DFT results

Cu2Ag3Zn7 (P2/m) by r2SCAN => distance to the convex hull 96 meV atom⁻¹, cohesive energy (E_coh) 2.21 eV/atom, density of states at the Fermi level 0.21 per eV per atom, band-structure Sommerfeld coefficient γ_band 6.0 mJ/(mol K²), theoretical density 8.49 g/cm3
Fe2AlGe (Pm-3m) by r2SCAN => distance to the convex hull 195 meV atom⁻¹, cohesive energy (E_coh) 4.18 eV/atom, density of states at the Fermi level 0.38 per eV per atom, band-structure Sommerfeld coefficient γ_band 3.56 mJ/(mol K²), theoretical density 7.31 g/cm3
FePtTe4 (P2/m) by r2SCAN+rVV10 => distance to the convex hull 47 meV atom⁻¹, cohesive energy (E_coh) 3.73 eV/atom, density of states at the Fermi level 0.40 per eV per atom, band-structure Sommerfeld coefficient γ_band 5.64 mJ/(mol K²), theoretical density 8.53 g/cm3, SOC-corrected formation energy -0.207 eV/atom
NiPd (Pmma) by r2SCAN => distance to the convex hull 44 meV atom⁻¹, cohesive energy (E_coh) 4.35 eV/atom, density of states at the Fermi level 0.87 per eV per atom, band-structure Sommerfeld coefficient γ_band 4.10 mJ/(mol K²), theoretical density 10.53 g/cm3
Mg3Ir2Ga (Fd-3m) by r2SCAN => distance to the convex hull 0.0 meV atom⁻¹, cohesive energy (E_coh) 4.19 eV/atom, density of states at the Fermi level 0.33 per eV per atom, band-structure Sommerfeld coefficient γ_band 4.74 mJ/(mol K²), theoretical density 8.68 g/cm3, SOC-corrected formation energy -0.469 eV/atom
TiNi12Si3 (P4/mmm) by r2SCAN => distance to the convex hull 5 meV atom⁻¹, cohesive energy (E_coh) 5.10 eV/atom, density of states at the Fermi level 0.46 per eV per atom, band-structure Sommerfeld coefficient γ_band 17.3 mJ/(mol K²), theoretical density 8.16 g/cm3
CaZn2Ga2 (I4/mmm) by r2SCAN => distance to the convex hull 0.0 meV atom⁻¹, cohesive energy (E_coh) 2.55 eV/atom, density of states at the Fermi level 0.31 per eV per atom, band-structure Sommerfeld coefficient γ_band 3.65 mJ/(mol K²), theoretical density 5.48 g/cm3
TiSnSe4 (P2/m) by r2SCAN+rVV10 => distance to the convex hull 69 meV atom⁻¹, cohesive energy (E_coh) 4.00 eV/atom, density of states at the Fermi level 0.27 per eV per atom, band-structure Sommerfeld coefficient γ_band 3.84 mJ/(mol K²), theoretical density 5.41 g/cm3, SOC-corrected formation energy -0.803 eV/atom
Sc12Pd6Bi (Im-3) by r2SCAN => distance to the convex hull 76 meV atom⁻¹, cohesive energy (E_coh) 4.60 eV/atom, density of states at the Fermi level 0.51 per eV per atom, band-structure Sommerfeld coefficient γ_band 22.6 mJ/(mol K²), theoretical density 5.68 g/cm3, SOC-corrected formation energy -0.629 eV/atom
Sc4Pt3Ga (R-3m) by r2SCAN => distance to the convex hull 28 meV atom⁻¹, cohesive energy (E_coh) 5.65 eV/atom, density of states at the Fermi level 0.52 per eV per atom, band-structure Sommerfeld coefficient γ_band 9.84 mJ/(mol K²), theoretical density 9.62 g/cm3, SOC-corrected formation energy -1.131 eV/atom
Ca2Ag6Ga (R-3m) by r2SCAN => distance to the convex hull 40 meV atom⁻¹, cohesive energy (E_coh) 2.92 eV/atom, density of states at the Fermi level 0.31 per eV per atom, band-structure Sommerfeld coefficient γ_band 6.66 mJ/(mol K²), theoretical density 7.10 g/cm3
Mn2NiPt6 (Fmmm) by r2SCAN => distance to the convex hull 43 meV atom⁻¹, cohesive energy (E_coh) 5.44 eV/atom, density of states at the Fermi level 0.61 per eV per atom, band-structure Sommerfeld coefficient γ_band 12.96 mJ/(mol K²), theoretical density 17.06 g/cm3, SOC-corrected formation energy -0.397 eV/atom